Simulation summary

When TaCo2P2 (space group P-3m1) is calculated with MACE-MPA-0 (machine-learned potential), the c44 is 101.0 GPa, the νH is 0.312, the longitudinal wave velocity of the polycrystalline aggregate is 5.543 km s⁻¹, the polycrystalline shear wave velocity is 2.895 km s⁻¹ and the θD from the mean sound velocity is 410.1 K.

When Ti3Co2Cu (space group P4/mmm) is calculated with EAM (force field), the c44 is 87.37 GPa, the νH is 0.382, the longitudinal wave velocity of the polycrystalline aggregate is 5.138 km s⁻¹, the polycrystalline shear wave velocity is 2.247 km s⁻¹ and the θD from the mean sound velocity is 310.8 K.

We ran SevenNet-0 (machine-learned potential) on MgIn2N (space group P63/mmc) and found that its c44 is 4.54 GPa, its νH is 0.394, its longitudinal wave velocity of the polycrystalline aggregate is 2.775 km s⁻¹, its polycrystalline shear wave velocity is 1.161 km s⁻¹ and its θD from the mean sound velocity is 144.3 K.

When Nb4SnC2P (space group P-6m2) is calculated with PET-MAD-S 1.6 (machine-learned potential), the c44 is 99.27 GPa, the νH is 0.276, the longitudinal wave velocity of the polycrystalline aggregate is 5.947 km s⁻¹, the polycrystalline shear wave velocity is 3.306 km s⁻¹ and the θD from the mean sound velocity is 446.0 K.

We ran PET-OMat-S (machine-learned potential) on CaPdSb (space group P63/mmc) and found that its c44 is 19.70 GPa, its νH is 0.344, its longitudinal wave velocity of the polycrystalline aggregate is 3.526 km s⁻¹, its polycrystalline shear wave velocity is 1.720 km s⁻¹ and its θD from the mean sound velocity is 197.0 K.

We ran PET-OMAD-S (machine-learned potential) on La3In3ZrTe8 (space group R-3m) and found that its c44 is 23.45 GPa, its νH is 0.268, its longitudinal wave velocity of the polycrystalline aggregate is 2.651 km s⁻¹, its polycrystalline shear wave velocity is 1.492 km s⁻¹ and its θD from the mean sound velocity is 150.6 K.

We ran PET-OMat-S (machine-learned potential) on FeRhPd (space group P4/nmm) and found that its c44 is 165.2 GPa, its νH is 0.293, its longitudinal wave velocity of the polycrystalline aggregate is 6.311 km s⁻¹, its polycrystalline shear wave velocity is 3.414 km s⁻¹ and its θD from the mean sound velocity is 481.5 K.

We ran PET-OMat-S (machine-learned potential) on NbPt3 (space group P63/mmc) and found that its c44 is 75.07 GPa, its maximum zone-centre vibrational frequency of the computational cell is 175.2 cm⁻¹, its νH is 0.326, its longitudinal wave velocity of the polycrystalline aggregate is 4.527 km s⁻¹, its polycrystalline shear wave velocity is 2.301 km s⁻¹ and its θD from the mean sound velocity is 305.0 K.

When AuCu3 (space group P4/nmm) is calculated with PET-MAD-S 1.6 (machine-learned potential), the c44 is 68.29 GPa and the νH is 0.408.

When LuZn2In (space group Fm-3m) is calculated with DFT (LDA), the c44 is 31.35 GPa, the νH is 0.354, the longitudinal wave velocity of the polycrystalline aggregate is 3.487 km s⁻¹, the polycrystalline shear wave velocity is 1.657 km s⁻¹ and the θD from the mean sound velocity is 211.9 K.

When Ti7FeN2 (space group Fm-3m) is calculated with DFT (PBEsol) (remark: not the ground state), the c44 is 91.40 GPa, the highest spin magnetic moment among all atomic sites is 2.241 μ_B, the νH is 0.271, the longitudinal wave velocity of the polycrystalline aggregate is 7.647 km s⁻¹, the polycrystalline shear wave velocity is 4.285 km s⁻¹ and the θD from the mean sound velocity is 595.6 K.

When HgZnSSe (space group R3m) is calculated with Stillinger-Weber (force field), the c44 is 25.63 GPa, the νH is 0.323, the longitudinal wave velocity of the polycrystalline aggregate is 4.076 km s⁻¹, the polycrystalline shear wave velocity is 2.082 km s⁻¹ and the θD from the mean sound velocity is 240.8 K.

We ran MACE-MPA-0 (machine-learned potential) on Zn5S4Se (space group R3m) and found that its c44 is 26.00 GPa, its νH is 0.305, its longitudinal wave velocity of the polycrystalline aggregate is 5.028 km s⁻¹, its polycrystalline shear wave velocity is 2.662 km s⁻¹ and its θD from the mean sound velocity is 321.7 K.

We ran DFT (PBEsol) on CuPo (space group F-43m) and found that its c44 is 6.64 GPa, its νH is 0.469, its longitudinal wave velocity of the polycrystalline aggregate is 2.708 km s⁻¹, its polycrystalline shear wave velocity is 0.654 km s⁻¹ and its θD from the mean sound velocity is 74.25 K.

When MgYAg2 (space group P63/mmc) is calculated with MACE-MPA-0 (machine-learned potential), the c44 is 28.36 GPa, the νH is 0.304, the longitudinal wave velocity of the polycrystalline aggregate is 4.097 km s⁻¹, the polycrystalline shear wave velocity is 2.174 km s⁻¹ and the θD from the mean sound velocity is 256.8 K.

When B4P2AsSb (space group P-4m2) is calculated with PET-OMat-S (machine-learned potential), the c44 is 132.1 GPa, the νH is 0.158, the empirical-model Hv is 17.33 GPa, the longitudinal wave velocity of the polycrystalline aggregate is 7.891 km s⁻¹, the polycrystalline shear wave velocity is 5.027 km s⁻¹ and the θD from the mean sound velocity is 686.0 K.

When MgSnSe3 (space group R-3) is calculated with PET-OMat-S (machine-learned potential), the c44 is 16.31 GPa, the νH is 0.333, the longitudinal wave velocity of the polycrystalline aggregate is 3.965 km s⁻¹, the polycrystalline shear wave velocity is 1.986 km s⁻¹ and the θD from the mean sound velocity is 225.7 K.

We ran DFT (PBEsol) on Ti2CuZn (space group I4/mmm) and found that its c44 is 97.71 GPa, its Drude plasma energy ħω_p averaged over directions is 5.755 eV, its ħω_p,ab is 6.269 eV, its Drude ħω_p (c-axis component) is 4.558 eV, its bulk resistivity × MFP, directional mean is 6.289 10⁻¹⁶ Ω m² and its basal-plane ρλ is 5.183 10⁻¹⁶ Ω m².

We ran PET-MAD-S 1.6+D3(BJ) (machine-learned potential) on ZnMoN2 (space group P63/mmc) and found that its c44 is 79.47 GPa, its νH is 0.297, its longitudinal wave velocity of the polycrystalline aggregate is 7.563 km s⁻¹, its polycrystalline shear wave velocity is 4.066 km s⁻¹ and its θD from the mean sound velocity is 635.5 K.

We ran MACE-MPA-0 (machine-learned potential) on TaNbPd (space group P4/nmm) and found that its c44 is 65.93 GPa, its νH is 0.343, its longitudinal wave velocity of the polycrystalline aggregate is 4.855 km s⁻¹, its polycrystalline shear wave velocity is 2.372 km s⁻¹ and its θD from the mean sound velocity is 308.2 K.

When Ba4CdTe5 (space group I4/mmm) is calculated with PET-OMat-S (machine-learned potential), the c44 is 10.07 GPa, the νH is 0.274, the longitudinal wave velocity of the polycrystalline aggregate is 3.042 km s⁻¹, the polycrystalline shear wave velocity is 1.696 km s⁻¹ and the θD from the mean sound velocity is 161.6 K.

When Ag5Ni4 (space group I4/mmm) is calculated with PET-OMat-S (machine-learned potential), the c44 is 51.78 GPa, the νH is 0.361, the longitudinal wave velocity of the polycrystalline aggregate is 4.042 km s⁻¹, the polycrystalline shear wave velocity is 1.885 km s⁻¹ and the θD from the mean sound velocity is 258.4 K.

When NbCo3Ti2 (space group P4/mmm) is calculated with MACE-MPA-0 (machine-learned potential), the c44 is 55.87 GPa, the νH is 0.380, the longitudinal wave velocity of the polycrystalline aggregate is 5.648 km s⁻¹, the polycrystalline shear wave velocity is 2.488 km s⁻¹ and the θD from the mean sound velocity is 350.6 K.

We ran PET-OMAD-S (machine-learned potential) on Al4AsS3 (space group I4/mmm) and found that its c44 is 29.68 GPa, its maximum zone-centre vibrational frequency of the computational cell is 290.5 cm⁻¹, its νH is 0.301, its longitudinal wave velocity of the polycrystalline aggregate is 6.159 km s⁻¹, its polycrystalline shear wave velocity is 3.288 km s⁻¹ and its θD from the mean sound velocity is 426.1 K.

When SrRu2GeP (space group I4mm) is calculated with PET-OMat-S (machine-learned potential), the c44 is 55.36 GPa, the νH is 0.186, the longitudinal wave velocity of the polycrystalline aggregate is 4.687 km s⁻¹, the polycrystalline shear wave velocity is 2.910 km s⁻¹ and the θD from the mean sound velocity is 359.3 K.

When NbRuNiAl (space group F-43m) is calculated with DFT (PBEsol), the c44 is 94.94 GPa and the νH is 0.422.

We ran PET-OMAD-S (machine-learned potential) on HfTaNb2C2 (space group P3m1) and found that its c44 is 47.38 GPa, its νH is 0.325, its longitudinal wave velocity of the polycrystalline aggregate is 5.011 km s⁻¹, its polycrystalline shear wave velocity is 2.549 km s⁻¹ and its θD from the mean sound velocity is 350.8 K.

We ran hybrid DFT (HSE06) on Mn3Sn (space group Pm-3n) (on the lattice of V3Sn) and found that its c44 is 57.04 GPa, its highest spin magnetic moment among all atomic sites is 3.866 μ_B, its νH is 0.282, its longitudinal wave velocity of the polycrystalline aggregate is 5.772 km s⁻¹, its polycrystalline shear wave velocity is 3.182 km s⁻¹ and its θD from the mean sound velocity is 430.1 K. In experiments on unstrained Mn3Sn (phase not stated), the ordered moment is 3 μB (for Mn, approximate, non-collinear 120 degree order).

We ran hybrid DFT (HSE06) on Ac2CrAlO6 (space group P4/mmm) (remark: not the ground state) and found that its c44 is 138.1 GPa, its highest spin magnetic moment among all atomic sites is 2.526 μ_B, its νH is 0.234, its longitudinal wave velocity of the polycrystalline aggregate is 6.497 km s⁻¹, its polycrystalline shear wave velocity is 3.831 km s⁻¹ and its θD from the mean sound velocity is 555.9 K.

When Cu2SnS3 (dicopper tin trisulfide) (space group P-3m1) (on the lattice of Cd2SnS3) is calculated with PET-MAD-S 1.6 (machine-learned potential), the c44 is 4.06 GPa and the νH is 0.231.

When CaCAs2 (space group R-3m) is calculated with DFT (LDA), the c44 is -2.01 GPa.

When powellite (calcium molybdate) is calculated with PET-OMAD-S (machine-learned potential), the c44 is 32.87 GPa, the νH is 0.310, the longitudinal wave velocity of the polycrystalline aggregate is 5.432 km s⁻¹, the polycrystalline shear wave velocity is 2.848 km s⁻¹ and the θD from the mean sound velocity is 405.9 K. In the lab, it shows a C44 of 36.8 GPa (powellite, single crystal, 298 K), a Poisson's ratio of 0.29, a longitudinal speed of sound of 5.634 km/s (293 K, Hill average from single-crystal elastic constants), a transverse speed of sound of 3.066 km/s (tetragonal, single crystal, 298 K, Hill average of single-crystal constants, adiabatic, ultrasonic pulse) and a Debye temperature of 432.8 K (298 K, from elastic constants, Hill average from single-crystal elastic constants, ultrasonic pulse).